{"formula": "MgAl2SiN4", "sg": "Pmn21", "xc": "r2SCAN+rVV10", "net moment per formula unit [μB]": 0.00}
{"formula": "PtTe2", "sg": "P-3m1", "xc": "vdW-DF-cx", "net moment per formula unit [μB]": 0.00}
{"formula": "EuPd2Si2", "sg": "I4/mmm", "xc": "DFT (PBEsol)", "remark": "other calculations of this phase find no net moment", "net moment per formula unit [μB]": 6.78}
{"formula": "SbPoI", "sg": "R3m", "xc": "HSE06+D3", "net moment per formula unit [μB]": 0.00}
{"formula": "MnSe", "sg": "Fm-3m", "xc": "DFT-LDA", "remark": "other calculations of this phase find no net moment", "net moment per formula unit [μB]": 4.00}
{"formula": "Ti3VO8", "sg": "C222", "xc": "r2SCAN+U", "remark": "the magnetic order is undecided", "net moment per formula unit [μB]": 1.00}
{"formula": "Y4TeS2", "sg": "R-3m", "xc": "r2SCAN+rVV10", "remark": "the magnetic order is undecided", "net moment per formula unit [μB]": 0.22}
{"formula": "V2S5", "sg": "Cmmm", "xc": "DFT (PBE)", "remark": "another spin order may be lower", "net moment per formula unit [μB]": 0.85}
{"formula": "Cu2Th3S7", "sg": "P21/c", "xc": "r2SCAN meta-GGA", "net moment per formula unit [μB]": 0.00}
{"formula": "EuCd2P2", "sg": "P-3m1", "xc": "AM05", "net moment per formula unit [μB]": 7.0}
{"formula": "ZrMn2", "sg": "Fd-3m", "xc": "PBEsol+SOC", "net moment per formula unit [μB]": 1.58}
{"formula": "Sc3Sn", "sg": "Pm-3m", "xc": "r2SCAN meta-GGA", "net moment per formula unit [μB]": 2.67}
{"formula": "Hg3Ga2Sn6I14Br2Cl8", "sg": "P-1", "xc": "r2SCAN meta-GGA", "net moment per formula unit [μB]": 0.00}
{"formula": "NaBe2AlTe4", "sg": "Pc", "xc": "r2SCAN+rVV10", "net moment per formula unit [μB]": 0.00}
{"formula": "Sr6Y2Al4O15", "sg": "P2/c", "xc": "r2SCAN meta-GGA", "net moment per formula unit [μB]": 0.00}
{"formula": "Ta2As", "sg": "P4/nmm", "xc": "r2SCAN meta-GGA", "net moment per formula unit [μB]": 0.00}
{"formula": "TiMo3N4", "sg": "P-6m2", "xc": "r2SCAN meta-GGA", "net moment per formula unit [μB]": 0.00}
{"formula": "TiCo4Ga3", "sg": "I4/mmm", "xc": "r2SCAN meta-GGA", "net moment per formula unit [μB]": 0.00}
{"formula": "Y7Sc4VN12", "sg": "Cm", "xc": "r2SCANh", "net moment per formula unit [μB]": 0.00}
{"formula": "MnNiP2", "sg": "Pmn21", "xc": "r2SCAN meta-GGA", "net moment per formula unit [μB]": 0.00}
{"formula": "CuBeAlWN4", "sg": "I-4", "xc": "r2SCAN meta-GGA", "net moment per formula unit [μB]": 0.00}
{"formula": "Zr9V3ReSi", "sg": "P63/mmc", "xc": "DFT (PBE)", "net moment per formula unit [μB]": 0.00}
{"formula": "Ti5O8(SO4)2", "sg": "I222", "xc": "HSE06 hybrid DFT", "net moment per formula unit [μB]": 0.00}
{"formula": "Sr4Ga2O7", "sg": "P21/c", "xc": "r2SCAN meta-GGA", "net moment per formula unit [μB]": 0.00}